Computed values

HSE06 + spin-orbit coupling predicts that holes in the valence band of SrMg2P2 (P-3m1) has a maximum PF/τ at 300 K of 13 ×10¹⁰ W/(m K² s), a maximum PF/τ at 600 K of 37 ×10¹⁰ W/(m K² s) and a maximum PF/τ at 900 K of 64 ×10¹⁰ W/(m K² s).
DFT-r2SCAN predicts that Ba3SrRu2O9 (C2/c) has a formation energy from the elements of -2.32 eV per atom.
r2SCAN+rVV10 predicts that C10H10N2O8S2Zn (P-1) has an elastic modulus c44 of 12.4 GPa, an elastic modulus c55 of 6.5 GPa, an elastic modulus c66 of 12.4 GPa, an elastic modulus c14 of -0.8 GPa, an elastic modulus c15 of -0.2 GPa and an elastic modulus c16 of -1.1 GPa.
r2SCAN+rVV10 with HSE06 band edges predicts that a Fm-3m Cu(111)/Fm-3m PbF2(111) stack (remark: this method failed a lab check: a barrier's change between two metals on one substrate) has a Schottky barrier height for electrons of 2.09 eV and a Schottky barrier height for holes of 3.34 eV.
r2SCAN+rVV10 predicts that C18H33N3O5 (P1) has an elastic shear modulus of 5.2 GPa, an elastic modulus of 13.6 GPa, a Poisson's ratio ν of 0.30, a mass density of 1.25 g/cc, a bulk modulus of 11.0 GPa and an AU of 2.5.
DFT-HSE06 predicts that I-42d CuInTe2(110) deposited on P-4m2 InGaSb2(100) [zincblende (110)] (remark: not checked against measurements) has a valence band step from the substrate to the film of -0.35 eV and a conduction band step from the substrate to the film of 0.37 eV.
r2SCAN + spin-orbit coupling predicts that holes in the valence band of X2-Lu2SiO5 has a maximum PF/τ at 300 K of 11 ×10¹⁰ W/(m K² s), a maximum PF/τ at 600 K of 9.7 ×10¹⁰ W/(m K² s) and a maximum PF/τ at 900 K of 7.9 ×10¹⁰ W/(m K² s).
DFT-r2SCAN predicts that In2SnSe3 (P-3m1) has a formation energy from the elements of -0.49 eV per atom.